Simulation summary

Within r2SCAN, the (001) surface of FeCo4Ge [Cmme] is found to have a surface energy per unit area of 1.30 J m-2.
Within r²SCAN+D4, the (0001) surface of TbBr [R-3m] is found to have a surface energy per unit area of 0.09 J m-2.
B8 Ca23 Hg1 O24 Sb8(0001) surface [P3m1] was studied in r2SCAN (remark: may be polar), where its surface energy per unit area equals 1.32 J m-2.
B4 N1 Zr3(01-18) surface [R-3m] was studied in PBEsol, where its surface energy per unit area equals 2.48 J m-2.
Within r2SCAN, Ag2 Ga1 In1 Se2 Te2(101) surface [C2] is found to have a surface energy per unit area of 0.52 J m-2.
Be8 Cd7 Ge16 P32 Pb1(211) surface [I-4] was studied in r2SCAN (remark: perhaps lowered by a distortion), where its surface energy per unit area equals 0.69 J m-2.
Within r²SCAN+rVV10, Be2 Ge1 N4 Si1(010) surface [Pc] is found to have a surface energy per unit area of 2.52 J m-2.
Within PET-MAD-S 1.6 (machine-learned potential), At1 P1 Zn2(110) surface [I-42d] (8.5 Å film) is found to have a surface energy per unit area of 0.39 J m-2.
Within r2SCAN, the (010) surface of YNi6Zn6 [Immm] (no spin) is found to have a surface energy per unit area of 1.49 J m-2.
Cu1 Rh1 Ta1(203) surface [Pnma] was studied in r2SCAN, where its surface energy per unit area equals 2.61 J m-2.
The (112) surface of CaY2Se4 [I-42d] was studied in r²SCAN+rVV10, where its surface energy per unit area equals 0.77 J m-2.
Within r2SCAN, B1 Mo1 Ta1(041) surface [Cmcm] is found to have a surface energy per unit area of 3.45 J m-2.
La5 Te4 Zn1(110) surface [I4/m] (LaTe termination above Te) was studied in r²SCAN+rVV10, where its surface energy per unit area equals 0.79 J m-2.
Within r2SCAN, Ca3 Cr1 N3(001) surface [Cmcm] (Ca3 Cr1 N3 termination above Ca3 Cr1 N3) is found to have a surface energy per unit area of 0.86 J m-2.
Ga1 Nb1 Zr1(11-20) surface [P6_3/mmc] was studied in r2SCAN, where its surface energy per unit area equals 2.02 J m-2.
Within r²SCAN+rVV10, Bi1 Ge3 Th4(100) surface [I4/mmm] is found to have a surface energy per unit area of 0.94 J m-2.
Within r2SCAN, the (001) surface of RhSnS [P21/c] is found to have a surface energy per unit area of 0.93 J m-2.
Ga1 Ni6 Si1(113) surface [P4/mmm] was studied in r2SCAN, where its surface energy per unit area equals 2.16 J m-2.
Within r2SCAN, the (112) surface of Co2SiO4 [I-42d] (remark: perhaps lowered by a distortion) is found to have a surface energy per unit area of 1.34 J m-2.
Li4 N4 O1 Tc2(610) surface [Pmma] was studied in r2SCAN (remark: may be polar), where its surface energy per unit area equals 1.47 J m-2.
Within r²SCAN+rVV10, neodymium disulfide(11-2) surface [P2_1/c] is found to have a surface energy per unit area of 1.03 J m-2.
Within r2SCAN, Se7 Te1 Zn8(331) surface [F-43m] is found to have a surface energy per unit area of 0.53 J m-2.
Within PBEsol, Hf1 Ni2 Si2(103) surface [I4/mmm] (no spin) is found to have a surface energy per unit area of 1.91 J m-2.
The (010) surface of CuS2 [Pnnm] (ending in S over Cu) was studied in r2SCAN, where its surface energy per unit area equals 0.29 J m-2.
Within r²SCAN+rVV10, tin monosulfide(210) surface [P2_13] is found to have a surface energy per unit area of 0.43 J m-2.
The (110) surface of Li2SrSiTe4 [I-42m] was studied in r2SCAN, where its surface energy per unit area equals 0.33 J m-2.
Mn6 Sn6 Zr1(10-11) surface [P6/mmm] was studied in r2SCAN, where its surface energy per unit area equals 0.96 J m-2.
Within r2SCAN, the (10-10) surface of WFe2 [P63/mmc] (ending in W2Fe over 2 Fe) is found to have a surface energy per unit area of 2.95 J m-2.
Ga2 Se2 Sr1 Te2(001) surface [Cccm] was studied in r2SCAN, where its surface energy per unit area equals 0.34 J m-2.
Cs2 Sn1 Te4 Zr1(101) surface [Pbcm] was studied in r²SCAN+rVV10, where its surface energy per unit area equals 0.36 J m-2.
The (110) surface of K3DyAs2S8 [C2/c] (ending in K over As) was studied in r²SCAN+rVV10, where its surface energy per unit area equals 0.42 J m-2.
N1 Zr3(2-1-11) surface [P-31m] was studied in r2SCAN, where its surface energy per unit area equals 1.79 J m-2.